Compound  System  Functional  Remark  Result
ferroelectric orthorhombic HfO2  (F_{O} + Ti_{Hf}) complex  HSE  -  binding energy (positive if they attract) (F_O(+1) + Ti_Hf(+1) → F_O–Ti_Hf(+2)) 0.18 eV; binding energy (positive if they attract) (F_O(+1) + Ti_Hf(0) → F_O–Ti_Hf(+1)) 0.17 eV; binding energy (positive if they attract) (F_O(+1) + Ti_Hf(-1) → F_O–Ti_Hf(0)) 0.54 eV; binding energy (positive if they attract) (F_O(+1) + Ti_Hf(-2) → F_O–Ti_Hf(-1)) 0.86 eV
h-BN  (V_{B} + H_{i}) complex  HSE  v_B(-3) may not be converged; v_B can rearrange into a lower defect  binding energy (positive if they attract) (Fermi level at the conduction band's bottom) 1.72 eV